1. YScSn2 in Pmc21: r²SCAN ρλ figure of merit along the worst transport axis 68.5 ×10⁻¹⁶ Ω m²
2. GaAl2As3 in P3m1, +0.8% biaxial strain in the (11-20) plane: PBEsol+D3 energy relative to the unstrained structure 1.377 meV atom⁻¹, mean biaxial stress (tension positive) 1.199 GPa
3. MgV8O20 in Pm: r²SCAN+U+rVV10 total magnetic moment per atom 0.07 μ_B/atom
4. antiperovskite Y3AlC: r²SCAN 11 component of the elastic stiffness tensor in Voigt notation 185 GPa, 12 component of the elastic stiffness tensor in Voigt notation 33.2 GPa, 44 component of the elastic stiffness tensor in Voigt notation 65.7 GPa
5. Na2BaNpBr8 in P2/m: HSE06 calculated band gap 2.06 eV
6. Ni2BiAs in Pbcm: r²SCAN average volume of nickel atoms by Bader partitioning 12.4 Å^3, average volume of bismuth atoms by Bader partitioning 23.7 Å^3, average volume of arsenic atoms by Bader partitioning 18.1 Å^3
7. Mn6Si2B in P-62m, double counting: fixed, kelvin: 600: r²SCAN+DMFT at 600 K with a fixed double counting magnetic-ion PDOS normalized to the total DOS at the poorer DMFT gap edge (0 when the gap is absent or determined by a wide band) 0.00 %
8. Pbam Ca2SnO4(010) on I41/a NbO2(100): r²SCAN+rVV10 ideal work of separation (W_sep) 1.92 J/m2, minimum interfacial distance 1.94 Å, potential step due to the interface dipole -2.11 eV
9. Tl2BiU3O12 in R-3m: r²SCAN spin contribution to the total magnetic moment with SOC 0.95 μB per formula unit
10. ScZrTi2Bi2 in I4mm: r²SCAN Sc 3d projected DOS at the Fermi level (states/eV per Sc atom) 0.49, Zr 4d projected DOS at the Fermi level (states/eV per Zr atom) 0.88, Ti 3d projected DOS at the Fermi level (states/eV per Ti atom) 0.73, Bi 6s projected DOS at the Fermi level (states/eV per Bi atom) 0.003, Bi 6p projected DOS at the Fermi level (states/eV per Bi atom) 0.051
11. RbCl2 in I4/mmm, +3% biaxial strain in the (110) plane: PET-MAD-S 1.6 (machine-learned potential) volume 37.5 Å3/atom
12. WMnRu2 in Fm-3m, Ru-99 Mossbauer data: r²SCAN δ(Ru) relative to metallic Ru -0.11 mm/s, Ru quadrupole coupling constant 0.00 mm/s
13. RbNa2ReO4 in I-4: PBEsol calculated band gap 1.75 eV
14. hexagonal ErPdAl: r²SCAN ρλ figure of merit along the worst transport axis 18.2 ×10⁻¹⁶ Ω m²
15. ZrNbO3N in P-1: r²SCAN total magnetic moment per atom 0.00 μ_B/atom
16. SrTa2O6 in C2/m, at 600 K: r²SCAN median group velocity vg of the heat carriers in the direction of maximum thermal conductivity 2.2 km/s, κ-weighted median phonon lifetime for transport along the most conductive direction 4.4 ps
17. FePt in Pmma: r²SCAN+SOC anisotropy constant K 3.34 MJ/m³, magnetic anisotropy energy (MAE) 0.58 meV per magnetic atom, anisotropy field Ba 5.6 T, dimensionless magnetic hardness (κ) 1.36, BH_max limit 454 kJ/m³, spin-only saturation magnetization μ₀M_s 1.51 T; vs experiment: FePt (L1_0, P4/mmm): saturation magnetisation 1.433 T (298 K); FePt (face-centered tetragonal, P4/mmm): magnetic anisotropy constant 7 MJ/m³
18. InGaAl2Sb4 in P-4m2: r²SCAN density 4.904 g cm⁻³, average nearest-neighbor distance ⟨dNN⟩ 2.695 Å, a-axis length 4.435 Å, cell parameter along the c axis 12.49 Å, average Sb-site bond length (4 nearest neighbors) 2.713 Å
19. Sr2PtBiN in P4/mmm: r²SCAN+rVV10 Pt–N nearest-neighbor distance 1.89 Å, Sr–N nearest-neighbor distance 2.86 Å, Sr–Bi nearest-neighbor distance 3.43 Å
20. tetragonal AlGaAs2(001) [zincblende (100)] covered by cubic Rb2O(111): r²SCAN+rVV10 with HSE06 band edges VBO (Rb2O relative to AlGaAs2) 0.31 eV, CBO (Rb2O relative to AlGaAs2) 1.30 eV
21. Hf3NiZn2Al3 in P-62m: r²SCAN ΔHf -0.54 eV per atom
22. HoCoSn(201) surface in Pnma: r²SCAN work function Φ 3.81 eV
23. NiTa8C4S8 in R-3m: r²SCAN+SOC anisotropy constant K 0.10 MJ/m³, magnetic anisotropy energy (MAE) 0.21 meV per magnetic atom, spin-only saturation magnetization μ₀M_s 0.06 T
24. Sn2H2Cl4 in P2_1/c, at 0.5 GPa: rVV10 me* 1.27 m_0